## ZnIn₂Se₂S₂ [C2, monoclinic]
r2SCAN and r2SCAN+rVV10 results
remark: signs depend on the cell's orientation
r12: 4.20 pm/V
r32: -3.55 pm/V
r61: 3.33 pm/V
r43: -3.32 pm/V
r41: -0.14 pm/V
r22: 0.09 pm/V

## CaAu₂Zn₂Ga [P3̄m1, trigonal]
DFT (r2SCAN) results
3d-projected local density of states at the Fermi level per eV per calcium atom: 0.38
5d-projected local density of states at the Fermi level per eV per gold atom: 0.068
3d-projected local density of states at the Fermi level per eV per zinc atom: 0.007
4s-projected local density of states at the Fermi level per eV per gallium atom: 0.072
4p-projected local density of states at the Fermi level per eV per gallium atom: 0.49

## Ta₅W₄Au [P4/mmm, tetragonal]
DFT (r2SCAN) results
heat of formation: -0.07 eV atom⁻¹

## TiSb2 [I4/mcm], (110) surface
r2SCAN+rVV10 results
E_surf: 1.19 J/m²

## RbSrPO4 [Pnma], holes
r2SCAN+SOC results
(S²σ/τ)_max at T = 300 K: 9.3 ×10¹⁰ W/(m K² s)

## YCoSn₃ [Cmmm, orthorhombic]
DFT (r2SCAN) results
total DOS at the Fermi energy calculated with SOC: 0.55 per eV per atom

## BaNi(SO4)2 [C2/m]
r2SCAN+U and HSE06 results
strongest IR peak position: 1055 cm^-1
infrared intensity IIR of the strongest IR-active phonon: 2293 km/mol
combined IR intensity of all vibrational modes: 7444 km/mol
frequency of the highest polar LO mode: 1291 cm^-1

## Sn₃O₄ [P4₂/mbc, tetragonal]
DFT (r2SCAN) results
electron band mass: 0.35 m_e

## beta-AgVO₃ [Cm, monoclinic]
r2SCAN+SOC results
remark: The holes are so heavy that they may hop rather than move in bands, which the calculation assumes
intrinsic thermopower along the most conductive direction at 900 K: -540 uV/K

## Ti2AuB2 [Cmmm]
DFT (r2SCAN) results
remark: metallic, and in good metals electrons carry most of the heat
Wiedemann–Franz estimate of κe at T = 300 K: 41 W/(m K)
Pugh's ratio B/G: 1.53
longitudinal sound velocity: 6.54 km s⁻¹
speed of sound (transverse waves): 3.86 km s⁻¹
Debye-averaged speed of sound: 4.28 km s⁻¹
Debye temperature: 560 K
theoretical minimum κL: 1.5 W/(m K)

## Ba3Zn2Sn2 [C2/m]
DFT (r2SCAN) results
bare conduction-electron plasma energy Ep: 1.99 eV
smallest eigenvalue of the unscreened plasma frequency tensor: 1.57 eV
lowest plasmon excitation energy: 9.80 eV
solar absorptance αs (opaque): 55 %
visible transmittance T_vis at a film thickness of 10 nm: 33 %
energy width ΔE of the hyperbolic window: 0.00 eV

## Mg₄ZrN₄ [P1̄, triclinic], lithium-on-magnesium substitution, site 2i at 0.24 1.0 0.08, in the growth that favours it most
r2SCAN with HSE06 band edges results
remark: further charges may be stable
formation energy (EF = Eg/2): 1.06 eV